| Formula | Symmetry | Theory | Remark | Mixing energy relative to Ti3Fe2Pd and Nb3Fe2Pd in the P4/mmm structure [meV per atom] |
|---|---|---|---|---|
| Pd2Fe4Nb5Ti | I4/mmm | DFT-HSE06 | doubtful: the cells may be in different spin or electronic states, so their differences needn't come from the stated change | 156.0 |